Calculations on Ca3GeF2 [Cmcm, no. 63] with PBEsol yield a volume of 21 Å3/atom.
With MS-B86bl, we obtain for YNi2Al [P63/mmc, no. 194] a volume of 17 Å3/atom.
With SevenNet-0 (machine-learned potential), we obtain for Cd3N2 [R-3c] a volume of 16 Å3/atom.
Calculations on PbTiS3 [Pm-3m] with PBEsol yield a volume of 21 Å3/atom.
Calculations on HfTiSe4 [C2/m] with r2SCAN+D3(BJ) yield a volume of 24 Å3/atom.
With r²SCAN, we obtain for Au2CdSiSe3Te [Cm, no. 8] a volume of 27 Å3/atom.
Calculations on IrS4 [P21/c] with r2SCAN+rVV10 yield a volume of 19 Å3/atom.
With SevenNet-0 (machine-learned potential), we obtain for HfZr3Pd6Ag2 [I4mm, no. 107] a volume of 18 Å3/atom.
Calculations on Sc3Zn2Ga [P-3m1, no. 164] with r²SCAN yield a volume of 19 Å3/atom.
With LAK, we obtain for Cs2ScI5 [P4/mmm, no. 123] (+0.75% [001] uniaxial strain) a volume of 51 Å3/atom.
With r²SCAN, we obtain for Pb3Ga3Ge2SbO14 [P321, no. 150] a volume of 14 Å3/atom.
With MACE-MPA-0 (machine-learned potential), we obtain for HfZrGeN [P-6m2, no. 187] a volume of 16 Å3/atom.
With r²SCAN, we obtain for Ba7Zr8O24 [Pm-3m] a volume of 15 Å3/atom.
With r²SCAN, we obtain for LiSn2As2 [R-3m, no. 166] a volume of 24 Å3/atom.
With r2SCAN+U, we obtain for Mn6O5F7 [P1, no. 1] a volume of 11 Å3/atom.
Calculations on GaIn3PAs3 [Pmm2] with HISS yield a volume of 26 Å3/atom.
Calculations on NaInGe [F-43m, no. 216] with r²SCAN yield a volume of 24 Å3/atom.
Calculations on CdSiN2 [R-3m, no. 166] with r²SCAN yield a volume of 15 Å3/atom.
Calculations on Rb4CdU3O12 [Im-3m, no. 229] with r²SCAN yield a volume of 16 Å3/atom.
With r²SCAN, we obtain for CuPtSe3 [C2/m, no. 12] a volume of 20 Å3/atom.
Calculations on Li8AlN [P3m1] with r²SCAN yield a volume of 18 Å3/atom.
Calculations on AuRhS2 [P2/c, no. 13] with PBEsol yield a volume of 18 Å3/atom.
With r²SCAN, we obtain for UVC2 [Pnma] a volume of 12 Å3/atom.
With HSE06, we obtain for Cd2SnGeN4 [Pmn21, no. 31] a volume of 14 Å3/atom.